Computed values

formula, symmetry, case, theory, remark, formation energy ΔEf with the Fermi level at the center of the bandgap [eV]
antimony telluride (Sb2Te3), #12, "Te_Sb defect, site 4i at 0.24 0 0.68, in the growth that favours it most", r2SCAN+rVV10 with HSE06 band edges, -, 0.46
ErBi2O4Cl, #123, "Er_Bi defect, in the growth that favours it most", r2SCAN with HSE06 band edges, further charges may be stable, 0.42
CuBSe2, #33, "V_Cu defect, in the growth that favours it most", r2SCAN with HSE06 band edges, -, -0.91
BaSr2O3, #164, "F_O defect, site 2d at 1/3 2/3 0.82, in the growth that favours it most", r2SCAN with HSE06 band edges, further charges may be stable, -1.22
NbFeSb, F-43m, "Sn on Sb's site, in the growth that favours it most", r2SCAN with HSE06 band edges, -, 0.32
VRuAs, #216, "Ge_As defect, in the growth that favours it most", r2SCAN with HSE06 band edges, -, 0.77
Sr2ZnSi2O7, P-421m, "Al on Zn's site, in the growth that favours it most", r2SCAN with HSE06 band edges, -, -0.85
Cu2MgSiTeSe3, Cm, "P on Si's site, in the growth that favours it most", r2SCAN with HSE06 band edges, -, 1.92
silicon diselenide (SiSe2), #122, "N_Se defect, in the growth that favours it most", r2SCAN+rVV10 with HSE06 band edges, further charges may be stable, 1.46
iron trialuminide (FeAl3), #136, "H_i defect, in the growth that favours it most", r2SCAN with HSE06 band edges, -, 0.70
spinel zinc gallate, -, "V_Zn defect, in the growth that favours it most", r2SCAN with HSE06 band edges, -, 3.54
LiTlHPO3, #5, "N_O defect, site 4c at 0.15 0.56 0.59, in equilibrium with the phases into which the crystal would decompose", r2SCAN+rVV10 with HSE06 band edges, further charges may be stable, 2.88
SrZn2(AsO4)2, P21/c, "Zn on Sr's site, in the growth that favours it most", r2SCAN with HSE06 band edges, -, 1.45
BiIn2GaS6, #11, "Ho_Bi defect, in the growth that favours it most", r2SCAN+rVV10 with HSE06 band edges, further charges may be stable, 0.37
La3AgSiS7, #173, "V_Si defect, in the growth that favours it most", r2SCAN with HSE06 band edges, further charges may be stable, 2.19
Y3Au3Bi4, #220, "Au_i defect, in the growth that favours it most", r2SCAN+rVV10 with HSE06 band edges, -, 0.52
Zr2Pt2GaSb, I-42d, "Sn on Sb's site, in the growth that favours it most", r2SCAN with HSE06 band edges, -, 0.03
K3Ge(OH)S3·H2O, #2, "F_O defect, site 2i at 0.4 0.0 0.29, in equilibrium with the phases into which the crystal would decompose", r2SCAN with HSE06 band edges, -, 1.37
GeAsS, #52, "N_S defect, in the growth that favours it most", r2SCAN+rVV10 with HSE06 band edges, -, 2.57
CaIr2P2, #154, "Se_P defect, in the growth that favours it most", r2SCAN with HSE06 band edges, further charges may be stable, 2.71
AgBiSCl2, #63, "Sm_Bi defect, in the growth that favours it most", r2SCAN with HSE06 band edges, -, 0.48
RbBS3, #14, "V_S defect, site 4e at 0.31 0.6 0.35, in the growth that favours it most", r2SCAN with HSE06 band edges, further charges may be stable, 0.41
langasite-type La3Ga5SnO14, -, "Cr_Sn defect, in the growth that favours it most", r2SCAN with HSE06 band edges, "By its imaginary polar vibration the perfect crystal would distort at 0 K, and these numbers are for the undistorted form", 0.30
AgMg2InSe4, #121, "N_Se defect, in the growth that favours it most", r2SCAN+rVV10 with HSE06 band edges, further charges may be stable, 3.10
Na2MgSi5O12, #13, "Mg_Si defect, site 2f at 0.5 0.85 0.25, in the growth that favours it most", r2SCAN with HSE06 band edges, further charges may be stable, -0.60
BaZn2(AsO4)2, #14, "V_O defect, site 4e at 0.44 0.64 0.62, in the growth that favours it most", r2SCAN with HSE06 band edges, further charges may be stable, 1.08
Ba5SnTe6, #12, "Sn_Te defect, site 4i at 0.26 0 0.74, in the growth that favours it most", r2SCAN+rVV10 with HSE06 band edges, further charges may be stable, 2.96
In2AsP, #115, "O_P defect, in the growth that favours it most", r2SCAN+rVV10 with HSE06 band edges, -, 1.51
Sr2MgBiSb, #36, "Sb_Bi defect, in the growth that favours it most", r2SCAN+rVV10 with HSE06 band edges, -, -0.07
Ge3TeSe2, #156, "H_i defect, in the growth that favours it most", r2SCAN+rVV10 with HSE06 band edges, -, 1.54
LaMg3Bi3, #148, "Zr_La defect, in the growth that favours it most", r2SCAN+rVV10 with HSE06 band edges, further charges may be stable, 1.28
Ge3Sb2O9, #176, "Cl_O defect, site 12i at 0.1 0.43 0.1, in the growth that favours it most", r2SCAN+rVV10 with HSE06 band edges, -, 1.60